First-principles data

* CdAlPSe (R3m): DFT-HSE06 lowest optical phonon frequency at Γ (imaginary shown as negative) 67.12 cm-1
* CaMgRh2Ge2 (P-3m1): BEEF-vdW enthalpy of formation -0.7 eV atom⁻¹
* Sc2Se3 (scandium(III) selenide) (Fddd), electron carriers: HSE06 + SOC (PF/τ)_max (300 K) 12 ×10¹⁰ W/(m K² s), (PF/τ)_max (600 K) 29 ×10¹⁰ W/(m K² s), (PF/τ)_max (900 K) 47 ×10¹⁰ W/(m K² s)
* RbScF3 (R-3m): DFT-r2SCAN calculated band gap 0.1 eV
* LaZrNi4Ga2 (P-6m2): DFT-PBEsol atomic volume 16 Å3/atom
* BaMgPdZn2 (Imm2): DFT-r2SCAN average volume of barium atoms by Bader partitioning 26.8 Å³, average volume of magnesium atoms by Bader partitioning 8.5 Å³, average volume of palladium atoms by Bader partitioning 30.1 Å³, average volume of zinc atoms by Bader partitioning 24.2 Å³
* MnPdO6 (P1): r²SCAN+rVV10 shear modulus G 20.4 GPa, elastic modulus (E) 54.2 GPa, ν 0.33, mass density 4.65 g/cc, bulk modulus B 41.9 GPa, universal anisotropic index 10
* PdAu3Ga6 (P3m1), at 16 GPa: PET-OMAD-S (machine-learned potential) atomic volume 16 Å3/atom
* Fe4NiPt4 (I4/mmm): DFT-r2SCAN resistivity × MFP, worst axis 12.5 ×10⁻¹⁶ Ω m², degree of transport spin polarisation 79 %
* LaRuPtSi2 (P4/nmm): DFT (LDA) mean density of states in a window of roughly ±0.2 eV centred on EF 0.445 states/eV per atom
* Mo3Ge on Ge(001): r²SCAN with HSE06 band edges Schottky barrier height for electrons 0.67 eV, Schottky barrier height for holes -0.01 eV
* Al3BAs3Sb (Amm2), uniaxial strain ∥ [001]: -3%: DFT-HSE06 calculated band gap 1.4 eV
* NbOCl2Br (C2/m): PET-OMat-S+D3(BJ) (machine-learned potential) lowest optical phonon frequency at Γ (imaginary shown as negative) -121.3 cm-1
* HfPd5Au6 (Immm): DFT-r2SCAN L* (CIELAB colour) 79, CIELAB a* 4, CIELAB b* (+ yellow, − blue) 1, chroma (C*ab) 4
* ordered CdTe0.25Se0.75 (Pmm2), tellurium vacancy, growth conditions most conducive to defect formation: r²SCAN+rVV10 with HSE06 band edges (remark: further charges may be stable) defect formation energy ΔHD,q (q = +2, EF = EV) 0.13 eV, defect formation energy ΔHD,q (q = +1, EF = EV) 1.30 eV, defect formation energy ΔHD,q (q = 0, EF = EV) 1.70 eV
* LaAsO4 (I41/a), As vacancy, in the growth that favours it most: r²SCAN with HSE06 band edges (remark: further charges may be stable) defect formation energy ΔHD,q (q = +3, EF = EV) 0.33 eV, defect formation energy ΔHD,q (q = +2, EF = EV) 1.24 eV, defect formation energy ΔHD,q (q = +1, EF = EV) 3.41 eV, defect formation energy ΔHD,q (q = 0, EF = EV) 6.03 eV, defect formation energy ΔHD,q (q = -1, EF = EV) 9.02 eV, defect formation energy ΔHD,q (q = -2, EF = EV) 11.95 eV